Computed values

Q: What does AMSET without the carriers' screening of phonons (r2SCAN's bands fitted to HSE06's, with spin-orbit coupling) give for Sr₃Hg₃Sb₄ [I4̄3d] (temperature: 300, bands: hse06, carriers: electrons, doping: 19)?
A: The Seebeck coefficient with 10¹⁹ electrons per cm³ at 300 K by AMSET is -213 μV/K, the peak power factor with electrons at 300 K by AMSET is 46.6 μW/(cm K²), the peak power factor with electrons at 300 K by AMSET along the best axis is 46.6 μW/(cm K²), the ratio of the best axis's peak power factor with electrons at 300 K by AMSET to the worst axis's at that doping is 1.0 and the peak figure of merit with electrons at 300 K for an assumed lattice is 0.80.

Q: What does AMSET without the carriers' screening of phonons (r2SCAN's bands fitted to HSE06's, with spin-orbit coupling) give for In₂S₃ [P3₁12] (temperature: 300, bands: hse06, carriers: electrons, doping: 19)?
A: The Seebeck coefficient with 10¹⁹ electrons per cm³ at 300 K by AMSET is -265 μV/K, the peak power factor with electrons at 300 K by AMSET is 3.2 μW/(cm K²), the peak power factor with electrons at 300 K by AMSET along the best axis is 3.3 μW/(cm K²), the ratio of the best axis's peak power factor with electrons at 300 K by AMSET to the worst axis's at that doping is 1.1 and the peak figure of merit with electrons at 300 K for an assumed lattice is 0.09.

Q: What does AMSET without the carriers' screening of phonons (r2SCAN's bands fitted to HSE06's, with spin-orbit coupling) give for Cu3TiTe3I [R3m] (temperature: 300, bands: hse06, carriers: electrons, doping: 19)?
A: The Seebeck coefficient with 10¹⁹ electrons per cm³ at 300 K by AMSET is -478 μV/K, the peak power factor with electrons at 300 K by AMSET is 17.5 μW/(cm K²), the peak power factor with electrons at 300 K by AMSET along the best axis is 19.0 μW/(cm K²), the ratio of the best axis's peak power factor with electrons at 300 K by AMSET to the worst axis's at that doping is 1.3 and the peak figure of merit with electrons at 300 K for an assumed lattice is 0.44.